{"formula": "Pd₅Cu₁₂As₆", "sg": "No. 157", "xc": "r2SCAN", "E_f [eV/atom]": -0.07}
{"formula": "LaSi₅", "sg": "No. 12", "xc": "r2SCAN", "stiffness coefficient c46 [GPa]": -9.5}
{"formula": "CaLa₂ZrO₆", "sg": "No. 146", "xc": "PBEsol", "remark": "without LO-TO splitting", "ω_max(Γ) [cm^-1]": 641}
{"formula": "Sc₅Zr₅Ge₆", "sg": "No. 38", "xc": "r2SCAN", "plasma frequency ωp [eV]": 1.73, "square root of the mean-square Fermi velocity [×10⁵ m/s]": 2.50, "resistivity–mean free path product (ρλ) [×10⁻¹⁶ Ω m²]": 42.3, "lowest Drude plasma frequency [eV]": 1.70, "maximum plasma energy ħω_p [eV]": 1.77, "product of bulk resistivity and mean free path (ρ0λ) along the optimal axis [×10⁻¹⁶ Ω m²]": 36.4}